DFT results

According to r2SCAN, Ti4SnSb (space group I4mm) has a nearest neighbours (Ti–Ti) of 2.77 Å, a nearest neighbours (Ti–Sb) of 2.79 Å and a nearest neighbours (Ti–Sn) of 2.79 Å.

According to r2SCAN, Ni8IrPt2 (space group P-1) has a nearest neighbours (Ni–Ni) of 2.47 Å, a nearest neighbours (Ni–Pt) of 2.53 Å and a nearest neighbours (Ni–Ir) of 2.54 Å.

According to r²SCAN+rVV10, Hg2TeSe (space group I-42d) has a nearest neighbours (Hg–Se) of 2.67 Å and a nearest neighbours (Hg–Te) of 2.82 Å.

According to r²SCAN+rVV10, C12H15N5O8 (space group P-1) has a nearest neighbours (H–N) of 1.03 Å, a nearest neighbours (H–O) of 1.07 Å, a nearest neighbours (C–H) of 1.08 Å, a nearest neighbours (C–O) of 1.22 Å and a nearest neighbours (C–C) of 1.35 Å.

At the r2SCAN level, CeRhSiH (space group P4/nmm) shows a nearest neighbours (Rh–Si) of 2.39 Å and a nearest neighbours (Ce–H) of 2.41 Å.

According to r²SCAN+rVV10, Na2LiBiI6 (space group R3) has a nearest neighbours (Li–I) of 2.97 Å, a nearest neighbours (Bi–I) of 3.07 Å and a nearest neighbours (Na–I) of 3.13 Å.

At the r²SCAN+U level, CuNiFe4O8 (space group C2/m) shows a nearest neighbours (Fe–O) of 1.87 Å, a nearest neighbours (Cu–O) of 1.97 Å and a nearest neighbours (Ni–O) of 2.06 Å.

At the r²SCAN+rVV10 level, monoclinic K2SnCl6 shows a nearest neighbours (Sn–Cl) of 2.44 Å and a nearest neighbours (K–Cl) of 3.16 Å.

According to r²SCAN+rVV10, PtTe5 (space group C2/m) has a nearest neighbours (Pt–Te) of 2.71 Å and a nearest neighbours (Te–Te) of 2.99 Å.

According to r2SCAN, ScPaTi2O8 (space group I-4) has a nearest neighbours (Ti–O) of 1.85 Å, a nearest neighbours (Sc–O) of 2.20 Å and a nearest neighbours (Pa–O) of 2.24 Å.

At the r²SCAN+rVV10 level, Cs2KGdI6 (space group Fm-3m) shows a nearest neighbours (Gd–I) of 3.02 Å, a nearest neighbours (K–I) of 3.26 Å and a nearest neighbours (Cs–I) of 4.44 Å.

According to r2SCAN, La2Ni5Cu12 (space group R-3m) has a nearest neighbours (Ni–Ni) of 2.40 Å, a nearest neighbours (Ni–Cu) of 2.42 Å and a nearest neighbours (La–Ni) of 2.89 Å.

According to r2SCAN, La2Ag2As3 (space group C2/m) has a nearest neighbours (As–As) of 2.47 Å, a nearest neighbours (Ag–As) of 2.64 Å and a nearest neighbours (La–As) of 2.98 Å.

At the r²SCAN+U level, Ba4LaTi5O15 (space group C2/m) shows a nearest neighbours (Ti–O) of 1.98 Å, a nearest neighbours (La–O) of 2.72 Å and a nearest neighbours (Ba–O) of 2.78 Å.

According to r2SCAN, TaPtZn (space group P-62m) has a nearest neighbours (Pt–Zn) of 2.65 Å and a nearest neighbours (Ta–Pt) of 2.74 Å.

According to r2SCAN, Ca3Ni6Sb5 (space group Pmmn) has a nearest neighbours (Ni–Sb) of 2.51 Å, a nearest neighbours (Ni–Ni) of 2.52 Å, a nearest neighbours (Ca–Ni) of 3.15 Å and a nearest neighbours (Ca–Sb) of 3.17 Å.

At the r2SCAN level, BiZnF5 (space group C2/c) shows a nearest neighbours (Zn–F) of 1.96 Å and a nearest neighbours (Bi–F) of 2.22 Å.

According to r²SCAN+U, AgCuF4 (space group C2/c) has a nearest neighbours (Cu–F) of 1.91 Å and a nearest neighbours (Ag–F) of 2.15 Å.

According to r2SCAN, SrTiPt2Zn (space group I-4m2) has a nearest neighbours (Pt–Zn) of 2.59 Å, a nearest neighbours (Ti–Pt) of 2.59 Å and a nearest neighbours (Sr–Pt) of 3.25 Å.

According to r2SCAN, Ba4CuSb3O12 (space group Im-3m) has a nearest neighbours (Sb–O) of 1.93 Å, a nearest neighbours (Cu–O) of 2.20 Å and a nearest neighbours (Ba–O) of 2.92 Å.

At the r2SCAN level, Pd12CuBi3 (space group P4/mmm) shows a nearest neighbours (Pd–Cu) of 2.71 Å, a nearest neighbours (Pd–Pd) of 2.71 Å and a nearest neighbours (Pd–Bi) of 2.79 Å.

At the r²SCAN+rVV10 level, Cu2WSe4 (space group I-42m) shows a nearest neighbours (W–Se) of 2.36 Å and a nearest neighbours (Cu–Se) of 2.41 Å.

According to r2SCAN, Na3H2At (space group I4/mmm) has a nearest neighbours (Na–H) of 2.31 Å and a nearest neighbours (Na–At) of 3.24 Å.

At the r2SCAN level, ordered W0.5Mo0.5B (space group Amm2) shows a nearest neighbours (B–B) of 1.85 Å, a nearest neighbours (Mo–B) of 2.32 Å and a nearest neighbours (W–B) of 2.32 Å.

At the r²SCAN+rVV10 level, BiInS2 (space group R-3m) shows a nearest neighbours (In–S) of 2.60 Å and a nearest neighbours (Bi–S) of 2.76 Å.

At the r2SCAN level, pyrite-type RhTe2 shows a nearest neighbours (Rh–Te) of 2.68 Å.

According to r2SCAN, Sc3InC2 (space group P6_3/mmc) has a nearest neighbours (Sc–C) of 2.20 Å and a nearest neighbours (In–In) of 3.36 Å.

According to r2SCAN, Ca2NiRuSn4 (space group Amm2) has a nearest neighbours (Ni–Sn) of 2.66 Å, a nearest neighbours (Ru–Sn) of 2.72 Å, a nearest neighbours (Ca–Ni) of 3.03 Å and a nearest neighbours (Ca–Ru) of 3.03 Å.

At the r2SCAN level, MnRh2Pt3 (space group C2/c) shows a nearest neighbours (Mn–Pt) of 2.70 Å, a nearest neighbours (Pt–Pt) of 2.70 Å and a nearest neighbours (Rh–Pt) of 2.71 Å.

According to r2SCAN, Ti5Cu2Ga5 (space group C2/m) has a nearest neighbours (Cu–Ga) of 2.39 Å, a nearest neighbours (Ga–Ga) of 2.61 Å, a nearest neighbours (Ti–Ga) of 2.68 Å and a nearest neighbours (Ti–Cu) of 2.73 Å.

At the r2SCAN level, Sr2Au4Al3Sn (space group P-4m2) shows a nearest neighbours (Au–Al) of 2.55 Å, a nearest neighbours (Au–Sn) of 2.75 Å and a nearest neighbours (Sr–Au) of 3.42 Å.

At the r2SCAN level, Lu2Mo3O12 (space group C2/c) shows a nearest neighbours (Mo–O) of 1.74 Å and a nearest neighbours (Lu–O) of 2.26 Å.